Calculated properties

r²SCAN-L predicts that rhombohedral ZnCuNiSr (R3m, rhombohedral) has a unit cell volume (hexagonal axes) of 241.4 Å³ and a number of formula units Z of 3. PET-OMAD-S (machine-learned potential) predicts that Ga2Al2N3As (Cmm2) has a unit cell volume of 215.0 Å³, a number of atoms in the cell of 16 and a volume per atom of 13.44 Å³. r²SCAN gives tetragonal Ag8Rh (I4/mmm, tetragonal) a unit cell volume of 302.8 Å³ and a number of atoms in the cell of 18. r²SCAN gives TiV3In2Ge2 (P3m1) a unit cell volume (Z = 1) of 141.9 Å³.